Computed values

crystal; space group; case; lab value; method; remark; result
magnesium hafnium zirconium nitride Mg3Hf2ZrN6; C2/m; -; -; DFT (r2SCAN); -; "distance to the convex hull 13 meV per atom; cohesion energy 6.00 eV/atom; crystal density 7.41 g/cm3; SOC-corrected formation energy -1.642 eV/atom"
α-Co2Si; -; dilute B_Si; -; DFT (r2SCAN); -; "enthalpy of dissolution per solute atom at saturation 1.10 eV; solute-induced volume change -3.6 Å³ per solute atom"
Ba-Sr-Sn compound Ba2SrSn2; P4/mbm; -; -; DFT (r2SCAN); -; number of interstitial electrons per formula unit 0.15
beta-Ga2O3; C2/m; Li on Ga's site next to S on O's site; -; hybrid DFT (HSE06); Li_Ga–S_O(+6) may not be converged; net spin magnetic moment ms at defect charge +6 0 μB
Sc5ON4; Immm; -; -; DFT (r2SCAN); -; worst-axis ρ0λ 27.6 ×10⁻¹⁶ Ω m²
RbBaTaS4; Pnma; (101) surface, ending in 2 S over Rb, from the bulk band edges; -; hybrid DFT (HSE06); -; surface ionization potential (IP) 5.7 eV
zinc niobium fluoride ZnNbF6; C2/m; -; -; DFT (r2SCAN); -; magnetic polarization J 0.10 T
cesium holmium zinc telluride CsHoZnTe3; Cmcm; -; band gap = 2.12 eV (approximate value); DFT-PBE; 4f levels left out; computed direct band gap 1.39 eV
Li2ZnW2O8; P-1; -; -; DFT (r2SCAN); -; heat of formation -2.3 eV/atom
C10H11FINO2; P-1; -; -; r²SCAN+rVV10; -; computed minimum direct band gap with spin-orbit coupling 3.03 eV
M'-LuTaO4; P2/c; -; -; DFT-PBEsol; -; "lowest zone-centre optic mode frequency (negative when imaginary) 99.45 cm⁻¹; mean phonon thermal conductivity κph at a temperature of 300 K 4.787 W/(m·K); directionally averaged lattice thermal conductivity at 300 K without isotope scattering 4.789 W/(m·K)"
Ta5Ru6Sn; P2/m; (121) surface; -; DFT (r2SCAN); -; γ_surf 2.0 J m⁻²
TiVP; Pmmn; -; -; DFT-PBEsol; -; "lowest zone-centre optic mode frequency (negative when imaginary) 166.3 cm⁻¹; total EPC strength λ 0.502; mean free path le of conduction electrons at 300 K 3.538 nm"
P63/mmc Tc(0001) on I-42d ZnSnP2(110), fit 2; -; -; -; r²SCAN+rVV10 with HSE06 band edges; this method failed a lab check: a barrier's change between two metals on one substrate; "n-type barrier height 0.667 eV; p-type barrier height 1.05 eV"
KLaSiS4; P21; -; -; hybrid DFT (HSE06); -; volume per atom 27 Å^3/atom
Ta2FeGa3; P63/mmc; -; -; r²SCAN + SOC; -; "orbital moment of Fe for c-axis magnetisation 0.156 μB; Fe orbital moment for magnetization along the a axis 0.130 μB"